Formula  Symmetry  Method  Remark  Pugh's ductility index (B/G)  Longitudinal speed of sound [km/s]  Transverse sound velocity [km/s]  Average sound velocity [km/s]  θ$_{Debye}$ [K]  Lower limit of lattice thermal conductivity [W m-1 K-1]
cubic ScRhPdSn  F$\bar{4}$3m  r2SCAN  metallic, and in good metals electrons carry most of the heat  3.82  4.77  2.10  2.37  275  0.76
monoclinic ZnSeO$_{3}$·H$_{2}$O  P2$_{1}$/c  r2SCAN+rVV10  -  1.50  4.06  2.41  2.67  360  1.0
monoclinic Ca$_{2}$Pt$_{2}$In$_{3}$Sn  Cm  r2SCAN  metallic, and in good metals electrons carry most of the heat  2.02  3.87  2.11  2.36  248  0.56
Ba5Mg2Sb5F  Cmcm  r2SCAN+rVV10  -  1.58  3.66  2.14  2.37  218  0.42
cubic Cu$_{4}$InSb  F$\bar{4}$3m  r2SCAN  metallic, and in good metals electrons carry most of the heat  4.30  4.01  1.69  1.91  229  0.67
orthorhombic Rb$_{2}$AuAs  Cmcm  r2SCAN+rVV10  -  2.41  2.46  1.27  1.42  134  0.28
orthorhombic La$_{2}$RhB$_{10}$  Pbam  r2SCAN  metallic, and in good metals electrons carry most of the heat  1.28  8.20  5.07  5.59  752  2.1
orthorhombic ZrPdPt$_{4}$  Cmcm  r2SCAN  metallic, and in good metals electrons carry most of the heat  2.67  4.52  2.26  2.53  300  0.79
CdSbP  C2  r2SCAN+rVV10  -  1.93  3.54  1.96  2.19  219  0.47
Cu2PtAl  I-4m2  r2SCAN  metallic, and in good metals electrons carry most of the heat  3.37  4.79  2.21  2.49  315  0.93
double perovskite bismuth nickel manganese oxide  P2$_{1}$/c  r2SCAN+U  -  2.07  5.10  2.76  3.08  405  1.2
orthorhombic Co$_{2}$AlB$_{2}$  Cmmm  r2SCAN  metallic, and in good metals electrons carry most of the heat  1.93  7.86  4.35  4.85  698  2.2